Compound  Functional  Remark  Result
melt-quenched amorphous silicon oxynitride (SiO1.607N0.262)  r2SCAN+rVV10  a learned potential made the glass; the cells have voids; this method failed its lab check; its conductivities tend to be low  Allen-Feldman thermal conductivity at 100 K 0.449 W/(m·K); Allen-Feldman thermal conductivity at 150 K 0.651 W/(m·K); Allen-Feldman thermal conductivity at 200 K 0.796 W/(m·K); Allen-Feldman thermal conductivity at 250 K 0.902 W/(m·K); Allen-Feldman thermal conductivity at 400 K 1.09 W/(m·K); Allen-Feldman thermal conductivity at 500 K 1.16 W/(m·K)
melt-quenched amorphous boron-nitrogen-hydrogen (67 at.% B, 9 at.% N and 24 at.% H, 1.426 g/cc)  r2SCAN+rVV10  a learned potential made the glass; this method failed its lab check; its conductivities tend to be low  Allen-Feldman thermal conductivity at 600 K 0.827 W/(m·K)
melt-quenched amorphous Hf0.82Sc0.13Mg0.05O1.89  r2SCAN+rVV10  a learned potential made the glass; this method failed its lab check; its conductivities tend to be low  Allen-Feldman thermal conductivity at 600 K 1.01 W/(m·K)
melt-quenched amorphous Si-N (38 at.% N, balance Si, 2.332 g/cc)  r2SCAN+rVV10  a learned potential made the glass; this method failed its lab check; its conductivities tend to be low  Allen-Feldman thermal conductivity at 100 K 0.406 W/(m·K); Allen-Feldman thermal conductivity at 150 K 0.594 W/(m·K); Allen-Feldman thermal conductivity at 200 K 0.720 W/(m·K); Allen-Feldman thermal conductivity at 250 K 0.804 W/(m·K); Allen-Feldman thermal conductivity at 400 K 0.934 W/(m·K); Allen-Feldman thermal conductivity at 500 K 0.973 W/(m·K)
amorphous Ge24S50Te26  r2SCAN+rVV10  a learned potential made the glass; this method failed its lab check; its conductivities tend to be low  Allen-Feldman thermal conductivity at 600 K 0.151 W/(m·K)
amorphous Zn53Ga38Hf9 oxide  r2SCAN+rVV10  a learned potential made the glass; this method failed its lab check; its conductivities tend to be low  Allen-Feldman thermal conductivity at 100 K 0.455 W/(m·K); Allen-Feldman thermal conductivity at 150 K 0.590 W/(m·K); Allen-Feldman thermal conductivity at 200 K 0.681 W/(m·K); Allen-Feldman thermal conductivity at 250 K 0.743 W/(m·K); Allen-Feldman thermal conductivity at 400 K 0.839 W/(m·K); Allen-Feldman thermal conductivity at 500 K 0.868 W/(m·K)
amorphous Sb28Ge19Te32Se21  r2SCAN+rVV10  a learned potential made the glass; this method failed its lab check; its conductivities tend to be low  Allen-Feldman thermal conductivity at 600 K 0.159 W/(m·K)
amorphous As35Te60Se5  r2SCAN+rVV10  a learned potential made the glass; this method failed its lab check; its conductivities tend to be low  Allen-Feldman thermal conductivity at 600 K 0.133 W/(m·K)
melt-quenched amorphous Al0.59Y0.29Hf0.12O1.56  r2SCAN+rVV10  a learned potential made the glass; this method failed its lab check; its conductivities tend to be low  Allen-Feldman thermal conductivity at 100 K 0.422 W/(m·K); Allen-Feldman thermal conductivity at 150 K 0.625 W/(m·K); Allen-Feldman thermal conductivity at 200 K 0.780 W/(m·K); Allen-Feldman thermal conductivity at 250 K 0.893 W/(m·K); Allen-Feldman thermal conductivity at 400 K 1.08 W/(m·K); Allen-Feldman thermal conductivity at 500 K 1.14 W/(m·K)
melt-quenched amorphous silicon-nitrogen-hydrogen (54 at.% Si, 25 at.% N and 21 at.% H, 2.555 g/cc)  r2SCAN+rVV10  a learned potential made the glass; this method failed its lab check; its conductivities tend to be low  Allen-Feldman thermal conductivity at 100 K 0.401 W/(m·K); Allen-Feldman thermal conductivity at 150 K 0.566 W/(m·K); Allen-Feldman thermal conductivity at 200 K 0.675 W/(m·K); Allen-Feldman thermal conductivity at 250 K 0.748 W/(m·K); Allen-Feldman thermal conductivity at 400 K 0.863 W/(m·K); Allen-Feldman thermal conductivity at 500 K 0.900 W/(m·K)
amorphous Ta57La43 oxide  r2SCAN+rVV10  a learned potential made the glass; this method failed its lab check; its conductivities tend to be low  Allen-Feldman thermal conductivity at 600 K 0.768 W/(m·K)
melt-quenched amorphous Sb-S-Se (25 at.% S and 25 at.% Se, balance Sb)  r2SCAN+rVV10  a learned potential made the glass; this method failed its lab check; its conductivities tend to be low  Allen-Feldman thermal conductivity at 600 K 0.168 W/(m·K)
melt-quenched amorphous indium tin oxide (Sn/(In+Sn) = 0.15)  r2SCAN+rVV10  a learned potential made the glass; this method failed its lab check; its conductivities tend to be low  Allen-Feldman thermal conductivity at 100 K 0.446 W/(m·K); Allen-Feldman thermal conductivity at 150 K 0.590 W/(m·K); Allen-Feldman thermal conductivity at 200 K 0.691 W/(m·K); Allen-Feldman thermal conductivity at 250 K 0.760 W/(m·K); Allen-Feldman thermal conductivity at 400 K 0.863 W/(m·K); Allen-Feldman thermal conductivity at 500 K 0.893 W/(m·K)
melt-quenched amorphous Te0.4Se0.37Ge0.23  r2SCAN+rVV10  a learned potential made the glass; this method failed its lab check; its conductivities tend to be low  Allen-Feldman thermal conductivity at 600 K 0.124 W/(m·K)
melt-quenched amorphous carbon-hydrogen (56 at.% C and 44 at.% H, 2.476 g/cc)  r2SCAN+rVV10  a learned potential made the glass; the glass is under strong stress; this method failed its lab check; its conductivities tend to be low  Allen-Feldman thermal conductivity at 600 K 2.34 W/(m·K)
melt-quenched amorphous Hf0.52Si0.32La0.16O1.92  r2SCAN+rVV10  a learned potential made the glass; this method failed its lab check; its conductivities tend to be low  Allen-Feldman thermal conductivity at 600 K 0.767 W/(m·K)
melt-quenched amorphous Te0.7Sb0.17As0.13  r2SCAN+rVV10  a learned potential made the glass; this method failed its lab check; its conductivities tend to be low  Allen-Feldman thermal conductivity at 600 K 0.144 W/(m·K)
melt-quenched amorphous Te0.39Sb0.36Se0.25  r2SCAN+rVV10  a learned potential made the glass; this method failed its lab check; its conductivities tend to be low  Allen-Feldman thermal conductivity at 100 K 0.153 W/(m·K); Allen-Feldman thermal conductivity at 150 K 0.161 W/(m·K); Allen-Feldman thermal conductivity at 200 K 0.164 W/(m·K); Allen-Feldman thermal conductivity at 250 K 0.165 W/(m·K); Allen-Feldman thermal conductivity at 400 K 0.167 W/(m·K); Allen-Feldman thermal conductivity at 500 K 0.167 W/(m·K)
melt-quenched amorphous silicon aluminum oxynitride (Si0.6Al0.4O1.075N0.483)  r2SCAN+rVV10  a learned potential made the glass; this method failed its lab check; its conductivities tend to be low  Allen-Feldman thermal conductivity at 100 K 0.486 W/(m·K); Allen-Feldman thermal conductivity at 150 K 0.752 W/(m·K); Allen-Feldman thermal conductivity at 200 K 0.951 W/(m·K); Allen-Feldman thermal conductivity at 250 K 1.10 W/(m·K); Allen-Feldman thermal conductivity at 400 K 1.36 W/(m·K); Allen-Feldman thermal conductivity at 500 K 1.45 W/(m·K)